Computed values

formula  space group  case  functional  E_form of the lowest-energy stoichiometric antisite pair [eV]
orthorhombic GaCo2Nd2  Immm, orthorhombic  -  DFT (r2SCAN)  -0.05
orthorhombic MnPaGe  Pnma, orthorhombic  elements: metals  DFT (r2SCAN)  1.82
rhombohedral ErRbS2  R-3m, rhombohedral  elements: metals  DFT (r2SCAN)  4.17
rhombohedral RhCrO3  R-3, rhombohedral  elements: metals  hybrid DFT (HSE06)  -0.27
tetragonal Ga4BeCo5  P4/mmm, tetragonal  -  DFT (r2SCAN)  -0.06
tetragonal AlInRh2  P4/mmm, tetragonal  -  DFT (r2SCAN)  0.77